## Tl₂Hg₃Se₄ (thallium mercury selenide) (C2/c), gap: HSE06, wavelength: 589, thickness: 500
PBE with spin-orbit coupling, by independent particles and with the shift to HSE06's gap, where absorption reaches 1 per μm results
remark: by direct transitions alone, 0.28 eV above the indirect gap
photon energy at α = 1 × 10⁴ cm⁻¹ including spin-orbit coupling (SOC): 2.03 eV